{"formula": "WMo₃Te₆Se₂", "sg": "P3m1", "xc": "r2SCAN+rVV10", "effective mass of conduction electrons within the a–b plane [m_0]": 0.45}
{"formula": "C₈H₁₂IN₃", "sg": "P1̄", "xc": "r2SCAN+rVV10", "electron mass 11° off the [11̄1] direction [m_0]": 3.0, "electron mass 15° off the [111̄] direction [m_0]": 6.2, "electron mass 21° off the [011] direction [m_0]": 38}
{"formula": "Bi₂GeS₄", "sg": "Pnma", "xc": "r2SCAN+rVV10", "electron effective mass along b [m_0]": 0.28, "electron effective mass me* along the c direction [m_0]": 0.30, "electron m* (∥ a) [m_0]": 0.59}
{"formula": "KZn2AsH2", "sg": "P21/m", "xc": "r²SCAN", "electron effective mass along b [m_0]": 0.19, "electron mass 4° off the [101] direction [m_0]": 1.1, "electron mass 4° off the [101̄] direction [m_0]": 21}
{"formula": "FrTlI₂", "sg": "R3̄m", "xc": "r2SCAN+rVV10", "effective mass of conduction electrons within the a–b plane [m_0]": 0.36, "electron effective mass me* along the c direction [m_0]": 0.85}
{"formula": "Rb2YF5", "sg": "Pnma", "xc": "r²SCAN", "electron effective mass me* along the c direction [m_0]": 0.52, "electron m* (∥ a) [m_0]": 0.53, "electron effective mass along b [m_0]": 0.53}
{"formula": "Cs₃DyEr₂Te₆", "sg": "C2/m", "xc": "r2SCAN+rVV10", "electron effective mass along b [m_0]": 0.39, "electron m* (∥ a) [m_0]": 0.40, "electron effective mass perpendicular to the ab plane [m_0]": 0.58}
{"formula": "HfZrON2", "sg": "I4mm", "xc": "r²SCAN", "effective mass of conduction electrons within the a–b plane [m_0]": 0.26}